Task: estimate the r2SCAN with HSE06 band edges result for substitutional La on the Ba site (La_Ba) in BaZnPF in #129 (under the most favorable growth conditions for the defect) (remark: further charges may be stable).
Answer: charge-state +1 formation energy (E_F at the VB maximum) -1.07 eV and charge-state 0 formation energy (E_F at the VB maximum) 0.14 eV

Task: estimate the r2SCAN with HSE06 band edges result for an Al interstitial defect (Alᵢ) in MgO (magnesium oxide) (under the most favorable growth conditions for the defect) (remark: further charges may be stable).
Answer: charge-state +3 formation energy (E_F at the VB maximum) -3.91 eV, charge-state +2 formation energy (E_F at the VB maximum) 0.53 eV, charge-state +1 formation energy (E_F at the VB maximum) 5.35 eV and charge-state 0 formation energy (E_F at the VB maximum) 11.84 eV

Task: estimate the r2SCAN+rVV10 with HSE06 band edges result for substitutional In on the Cd site (In_Cd) in CsYCdSe₃ in #63 (under the most favorable growth conditions for the defect).
Answer: charge-state +1 formation energy (E_F at the VB maximum) -1.27 eV and charge-state -1 formation energy (E_F at the VB maximum) 3.57 eV

Q: What does r2SCAN with HSE06 band edges give for a vacant O site (Va_O) in ZnO (zinc oxide) in #186 (2b site at fractional coordinates 1/3, 2/3, 0.29, optimal growth conditions for forming this defect) (remark: further charges may be stable)?
A: The charge-state +2 formation energy (E_F at the VB maximum) is -2.17 eV, the charge-state +1 formation energy (E_F at the VB maximum) is -0.46 eV and the charge-state 0 formation energy (E_F at the VB maximum) is 0.75 eV.

Task: estimate the r2SCAN with HSE06 band edges result for substitutional Al on the Mg site (Al_Mg) in 1:2 ordered perovskite barium magnesium niobate (under the most favorable growth conditions for the defect) (remark: further charges may be stable).
Answer: charge-state +1 formation energy (E_F at the VB maximum) -3.67 eV

Task: estimate the r2SCAN with HSE06 band edges result for Zr on Y's site in Sr2YSbO6 in P21/c (in the growth that favours it most) (remark: further charges may be stable).
Answer: charge-state +1 formation energy (E_F at the VB maximum) -3.13 eV

Task: estimate the r2SCAN with HSE06 band edges result for substitutional Mn on the Sc site (Mn_Sc) in SrSc₂(SeO₃)₄ in #2 (Wyckoff site 1e at 0.5, 0.5, 0, growth conditions giving the lowest defect formation energy) (remark: further charges may be stable).
Answer: charge-state -1 formation energy (E_F at the VB maximum) 2.88 eV

Task: estimate the r2SCAN with HSE06 band edges result for substitutional Mg on the Y site (Mg_Y) in Y₆MoO₁₂ in #148 (under the most favorable growth conditions for the defect) (remark: further charges may be stable).
Answer: charge-state +1 formation energy (E_F at the VB maximum) 0.72 eV and charge-state -1 formation energy (E_F at the VB maximum) 3.05 eV

Q: What does r2SCAN with HSE06 band edges give for Sb on Sn's site in Na3Sn2ClF6 in R-3c (in the growth that favours it most)?
A: The charge-state +1 formation energy (E_F at the VB maximum) is -1.27 eV, the charge-state 0 formation energy (E_F at the VB maximum) is 1.73 eV and the charge-state -1 formation energy (E_F at the VB maximum) is 5.03 eV.

Q: What does r2SCAN+rVV10 with HSE06 band edges give for substitutional vanadium on the Mg site in MgGeTe₂ in #166 (under the most favorable growth conditions for the defect)?
A: The charge-state +3 formation energy (E_F at the VB maximum) is 0.65 eV, the charge-state +2 formation energy (E_F at the VB maximum) is 0.37 eV, the charge-state +1 formation energy (E_F at the VB maximum) is 0.18 eV and the charge-state 0 formation energy (E_F at the VB maximum) is 0.37 eV.

Q: What does r2SCAN+rVV10 with HSE06 band edges give for N on S's site in chalcostibite CuSbS2 in Pnma (site 4c at 0.12 0.25 0.32, in the growth that favours it most) (remark: further charges may be stable)?
A: The charge-state +1 formation energy (E_F at the VB maximum) is 3.06 eV and the charge-state -1 formation energy (E_F at the VB maximum) is 2.97 eV.

Task: estimate the r2SCAN with HSE06 band edges result for an O interstitial (Oᵢ) in Zn₄O(AsO₄)₂ in #14 (under the most favorable growth conditions for the defect).
Answer: charge-state +1 formation energy (E_F at the VB maximum) 1.75 eV, charge-state 0 formation energy (E_F at the VB maximum) 2.93 eV, charge-state -1 formation energy (E_F at the VB maximum) 4.73 eV and charge-state -2 formation energy (E_F at the VB maximum) 7.10 eV

Q: What does r2SCAN+rVV10 with HSE06 band edges give for substitutional F on the O site (F_O) in C₁₀H₁₄N₈O₄S₂ in #14 (defect on 4e at 0.41, 0.54, 0.65, at the chemical potentials of the phases the host would decompose to)?
A: The charge-state +1 formation energy (E_F at the VB maximum) is -0.31 eV, the charge-state 0 formation energy (E_F at the VB maximum) is 2.45 eV and the charge-state -1 formation energy (E_F at the VB maximum) is 5.00 eV.

Task: estimate the r2SCAN with HSE06 band edges result for an O interstitial (Oᵢ) in triclinic silver dimolybdate (Δμ from equilibrium with the host's decomposition products).
Answer: charge-state +1 formation energy (E_F at the VB maximum) 1.18 eV, charge-state 0 formation energy (E_F at the VB maximum) 2.07 eV, charge-state -1 formation energy (E_F at the VB maximum) 3.83 eV and charge-state -2 formation energy (E_F at the VB maximum) 4.95 eV

Task: estimate the r2SCAN+rVV10 with HSE06 band edges result for F on I's site in Nb3TeI7 in P3m1 (site 3d at 0.83 0.17 0.74, in equilibrium with the phases into which the crystal would decompose).
Answer: charge-state +1 formation energy (E_F at the VB maximum) 0.39 eV and charge-state 0 formation energy (E_F at the VB maximum) 0.65 eV

Q: What does r2SCAN with HSE06 band edges give for substitutional Ti on the Ta site (Ti_Ta) in weberite-type Y₃TaO₇ in #20 (under the most favorable growth conditions for the defect) (remark: further charges may be stable)?
A: The charge-state +1 formation energy (E_F at the VB maximum) is 0.37 eV, the charge-state 0 formation energy (E_F at the VB maximum) is 1.25 eV, the charge-state -1 formation energy (E_F at the VB maximum) is 2.19 eV and the charge-state -2 formation energy (E_F at the VB maximum) is 6.51 eV.